Ge3As2Te6 in R3m was studied in HSE06 with spin–orbit coupling, where its carrier concentration n = p in the undoped material at 300 K equals 5e+19 cm⁻³, its carrier concentration n = p in the undoped material at 600 K equals 9.4e+19 cm⁻³ and its carrier concentration n = p in the undoped material at 900 K equals 1.6e+20 cm⁻³.
Within r2SCAN with spin–orbit coupling, BaPt2S3 in P41212 (remark: The undoped crystal's own electrons and holes change the coefficient by 10 μV/K or more up to 10¹⁸ per cm³ at 900 K, and the second set's often at heavier doping and lower temperature too. Those values hang on the gap, and on giving electrons and holes the same relaxation time. r2SCAN usually makes a gap too narrow) is found to have a carrier concentration n = p in the undoped material at 600 K of 1.8e+15 cm⁻³ and a carrier concentration n = p in the undoped material at 900 K of 2e+17 cm⁻³.
BiRe2O6 in C2/c was studied in r2SCAN with spin–orbit coupling (remark: The undoped crystal's own electrons and holes change the coefficient by 10 μV/K or more up to 10²¹ per cm³ at 300 K, up to 10²¹ at 600 K and up to 10²¹ at 900 K, and the second set's often at heavier doping and lower temperature too. Those values, of which some even have their sign reversed, hang on the overlap, and on giving electrons and holes the same relaxation time. r2SCAN can close a real gap. HSE06 gives these bands no gap), where its carrier concentration n = p in the undoped material at 300 K equals 1.6e+21 cm⁻³, its carrier concentration n = p in the undoped material at 600 K equals 1.7e+21 cm⁻³ and its carrier concentration n = p in the undoped material at 900 K equals 1.8e+21 cm⁻³.
Within r2SCAN with spin–orbit coupling, Ag₂SiP₂ in I4̄2d, tetragonal (remark: The undoped crystal's own electrons and holes change the coefficient by 10 μV/K or more up to 10¹⁸ per cm³ at 600 K and up to 10¹⁹ at 900 K, and the second set's often at heavier doping and lower temperature too. Those values, of which some even have their sign reversed, hang on the gap, and on giving electrons and holes the same relaxation time. r2SCAN usually makes a gap too narrow. HSE06 gives these bands a gap of 0.62 eV) is found to have a carrier concentration n = p in the undoped material at 300 K of 5.6e+15 cm⁻³, a carrier concentration n = p in the undoped material at 600 K of 4.6e+17 cm⁻³ and a carrier concentration n = p in the undoped material at 900 K of 2.7e+18 cm⁻³.